compound & symmetry & case & functional & remark & result \\
\hline
a-Hf$_{16.67}$Si$_{16.67}$O$_{66.67}$ & - & B interstitial, averaged over sites & r²SCAN & the same calculation in HSE06 failed its lab check; a learned potential made the glass & charge-state transition level (3+/2+) referenced to the VBM 3.24 eV; charge-state transition level (2+/1+) referenced to the VBM 1.91 eV; charge-state transition level (3+/1+) referenced to the VBM 2.57 eV \\
Pb(001) on top of LiF(001) & - & - & r2SCAN+rVV10 & this method failed a lab check: a work of adhesion's change between two substrates & ideal work of separation 0.23 J/m2; adhesion energy W$_{ad}$ (capped at twice the metal's surface energy) 0.23 J/m2; contact angle 121 deg \\
C$_6$H$_6$N$_2$O$_8$U & Pc & - & r2SCAN+rVV10 & - & distance to the convex hull 168 meV per atom; cohesive energy of the solid 5.34 eV atom⁻¹; ρ$_{calc}$ 3.31 g/cm3; SOC-corrected formation energy -1.050 eV atom⁻¹ \\
B$_2$MnO$_6$Sr$_2$ & R-3m & - & r2SCAN+U & - & average QTAIM atomic volume of Sr 16.4 Å^3; average QTAIM atomic volume of Mn 9.7 Å^3; average QTAIM atomic volume of B 1.6 Å^3; average QTAIM atomic volume of O 14.2 Å^3 \\